First-principles data

- sudovikovite (PtSe2): HSE06 with spin–orbit coupling a-axis electrical conductivity per relaxation time σ/τ of the undoped material at room temperature 1.5 ×10¹⁸ per Ω m s, a-axis electrical conductivity per relaxation time σ/τ of the undoped material at 600 K 4.5 ×10¹⁸ per Ω m s, a-axis electrical conductivity per relaxation time σ/τ of the undoped material at 900 K 9.6 ×10¹⁸ per Ω m s, c-axis electrical conductivity per relaxation time σ/τ of the undoped material at room temperature 2.3 ×10¹⁸ per Ω m s, c-axis electrical conductivity per relaxation time σ/τ of the undoped material at 600 K 6.3 ×10¹⁸ per Ω m s, c-axis electrical conductivity per relaxation time σ/τ of the undoped material at 900 K 13 ×10¹⁸ per Ω m s
- monoclinic Ge4SeS3 (#6): HSE06 with spin–orbit coupling intrinsic σ/τ along the most conductive axis at 600 K 0.00063 ×10¹⁸ per Ω m s, intrinsic σ/τ along the most conductive axis at 900 K 0.036 ×10¹⁸ per Ω m s, second-largest eigenvalue of the σ/τ tensor at zero doping and 600 K 0.00036 ×10¹⁸ per Ω m s, second-largest eigenvalue of the σ/τ tensor at zero doping and 900 K 0.019 ×10¹⁸ per Ω m s, smallest eigenvalue of the σ/τ tensor at zero doping and 600 K 2e-05 ×10¹⁸ per Ω m s, smallest eigenvalue of the σ/τ tensor at zero doping and 900 K 0.0013 ×10¹⁸ per Ω m s
- tetragonal NdIrSi3 (#107): HSE a-axis electrical conductivity per relaxation time σ/τ of the undoped material at room temperature 400 ×10¹⁸ per Ω m s, a-axis electrical conductivity per relaxation time σ/τ of the undoped material at 600 K 400 ×10¹⁸ per Ω m s, a-axis electrical conductivity per relaxation time σ/τ of the undoped material at 900 K 400 ×10¹⁸ per Ω m s, c-axis electrical conductivity per relaxation time σ/τ of the undoped material at room temperature 360 ×10¹⁸ per Ω m s, c-axis electrical conductivity per relaxation time σ/τ of the undoped material at 600 K 360 ×10¹⁸ per Ω m s, c-axis electrical conductivity per relaxation time σ/τ of the undoped material at 900 K 360 ×10¹⁸ per Ω m s
- orthorhombic Ge2S3 (#62): HSE06 with spin–orbit coupling a-axis electrical conductivity per relaxation time σ/τ of the undoped material at 600 K 0.00091 ×10¹⁸ per Ω m s, a-axis electrical conductivity per relaxation time σ/τ of the undoped material at 900 K 0.034 ×10¹⁸ per Ω m s, undoped electrical conductivity over relaxation time along the b axis at 600 K 0.0013 ×10¹⁸ per Ω m s, undoped electrical conductivity over relaxation time along the b axis at 900 K 0.054 ×10¹⁸ per Ω m s, c-axis electrical conductivity per relaxation time σ/τ of the undoped material at 600 K 0.00058 ×10¹⁸ per Ω m s, c-axis electrical conductivity per relaxation time σ/τ of the undoped material at 900 K 0.023 ×10¹⁸ per Ω m s